Computed values

UTcC2 (space group Pnma), (001) facet, 5.5 Å thick film
functional: HSEsol
remark: doubtful: it includes the strain energy of another functional's geometry
E_surf: 3.12 J/m^2

Hg2SiTe4 (space group I-42m)
functional: PBEsol+D3(BJ)
atomic volume: 31.2 Å³/atom

Th5Rh2 (space group C2/c), (20-1) surface
functional: r²SCAN
E_surf: 1.18 J/m^2

BaDyFe4O7 (space group P1)
functional: HSE06
remark: 4f levels left out
theoretical VBM–CBM gap: 1.95 eV

Sb4Se4BrCl3 (space group P3m1), -1.2% uniaxial deformation along [1-100]
functional: rVV10
theoretical VBM–CBM gap: 0.75 eV

YFeCo (space group Imma)
functional: r2SCAN+SOC
spin magnetization μ₀M: 0.74 T

SrAl2Te4 (space group I422)
functional: r2SCAN and r2SCAN+rVV10
highest linear electro-optical (Pockels) coefficient: 0.11 pm/V
maximum electro-optic figure of merit n³r: 1.97 pm/V
largest electro-optic n³r normalised to the permittivity along the field: 0.20 pm/V

NbNiSb (space group Pnma)
functional: r²SCAN
electric field gradient V_zz at Nb: -1.67 ×10²¹ V/m²
electric field gradient asymmetry η at the niobium nucleus: 0.35
magnitude of C_Q(Nb): 12.9 MHz
frequency of the uppermost Nb NQR line: 2.13 MHz
electric field gradient V_zz at Ni: 1.45 ×10²¹ V/m²
electric field gradient asymmetry η at the nickel nucleus: 0.52